First-principles data

| compound | space group | theory | remark | result |
|---|---|---|---|---|
| trigonal HfTaWN3 | P3m1, no. 156 | PBEsol | - | unit cell volume 63.42 Å³; number of atoms in the cell 6 |
| tetragonal AgCd2InSe4 | I-4, no. 82 | PBEsol | - | volume of the conventional unit cell 443.2 Å³; number of atoms in the cell 16 |
| Ti2AlC MAX phase | - | PET-OMAD-S (machine-learned potential) | - | unit cell volume 108.9 Å³; number of formula units Z 2 |
| monoclinic Rb2Ti2O5 | C2/m, no. 12 | PBE | - | unit-cell volume 308.5 Å³; number of atoms in the cell 18 |
| monoclinic SiAs | P2/m, no. 10 | r2SCAN | - | volume of the conventional unit cell 338.9 Å³; number of atoms in the cell 12 |
| CuCl4 | C2/m | vdW-DF-cx | doubtful | cell volume V 463.9 Å³; number of atoms in the cell 20 |
| triclinic RbSbS2 | P-1, no. 2 | r2SCAN+rVV10 | - | volume of the unit cell (16 atoms) 468.5 Å³; volume per atom 29.28 Å³ |
| tetragonal Sr2NbO4 | I4/mmm, no. 139 | r2SCAN | - | cell volume (14 atoms) 204.4 Å³ |
| tetragonal NaTiBO4 | I-4, no. 82 | r2SCAN | - | conventional cell volume 175.8 Å³; number of atoms in the cell 14; volume per atom 12.56 Å³ |
| monoclinic Sr2CaGe2N2 | P21/m, no. 11 | r2SCAN | - | cell volume V 298.5 Å³; number of atoms in the cell 14 |
| Sn2GeSi | Pm | WC | - | volume of the conventional unit cell (16 atoms) 449.8 Å³ |
| AlB2-type CrB2 | - | PBEsol | not the ground state | unit cell volume (Z = 1) 22.06 Å³ |
| cubic MgPt6Cu | Fm-3m, no. 225 | r2SCAN | - | unit cell volume 473.9 Å³; number of formula units Z 4 |
| B32 LiCd | - | PBE | - | unit-cell volume (Z = 8) 305.8 Å³ |
| monoclinic Cu2SnTe3 | Cc, no. 9 | PET-OMat-S (machine-learned potential) | - | unit cell volume 705.9 Å³; number of formula units Z 4; volume per atom 29.41 Å³ |
| cubic Hf4Ni2O | Fd-3m, no. 227 | r2SCAN | - | unit cell volume (Z = 16) 1747 Å³ |
| trigonal HgAs2O6 | P-31m, no. 162 | r2SCAN | - | conventional cell volume 103.5 Å³; number of atoms in the cell 9 |
| cubic Na4H3Cl | Pm-3m, no. 221 | PBEsol | - | unit cell volume (8 atoms) 137.5 Å³ |
| SiAs4O12 | Cmmm | r2SCAN | - | unit cell volume (Z = 2) 314.5 Å³; volume per atom 9.250 Å³ |
| monoclinic In5GaAs2Sb4 | Cm, no. 8 | PET-MAD-S 1.6 (machine-learned potential) | - | cell volume V 758.7 Å³; number of formula units Z 2 |
| triclinic Y5BiSc2O12 | P1, no. 1 | PBEsol | - | cell volume 282.8 Å³; number of formula units Z 1; volume per atom 14.14 Å³ |
| C | R-3 | SevenNet-l3i5 (machine-learned potential) | - | conventional cell volume (hexagonal axes) 136.7 Å³; number of atoms in the cell 24 |
| tetragonal Ti2NbAl | P4/mmm, no. 123 | mBEEF | - | unit-cell volume 66.46 Å³; number of atoms in the cell 4 |
| tetragonal LaTi2B2 | I4/mmm, no. 139 | PBEsol | - | unit cell volume (Z = 2) 161.0 Å³ |
| cubic K2AuYCl6 | Fm-3m, no. 225 | PBEsol | - | cell volume V (40 atoms) 1156 Å³ |
| La3Rh2Pt7 | R-3m | r2SCAN | - | unit cell volume (hexagonal axes) 685.4 Å³; number of atoms in the cell 36; volume per atom 19.04 Å³ |
| orthorhombic Pd5Mg | Cmmm, no. 65 | r2SCAN | - | volume of the unit cell (Z = 2) 180.6 Å³ |
| orthorhombic MgRh4In3 | Cmmm, no. 65 | r2SCAN | - | cell volume V (Z = 2) 257.3 Å³ |
| ScZr2In | P4/mmm | r2SCAN | - | unit cell volume (Z = 1) 89.84 Å³; volume per atom 22.46 Å³ |
| orthorhombic Pd5Ge | Cmme, no. 67 | r2SCAN | - | unit cell volume 355.3 Å³; number of atoms in the cell 24; volume per atom 14.80 Å³ |
| orthorhombic Fe2BiSbO8 | Immm, no. 71 | SevenNet-l3i5 (machine-learned potential) | not the ground state | volume of the unit cell (Z = 2) 290.1 Å³; volume per atom 12.09 Å³ |
| MnB2 | P6/mmm | PET-OMat-S (machine-learned potential) | - | unit cell volume (3 atoms) 22.64 Å³ |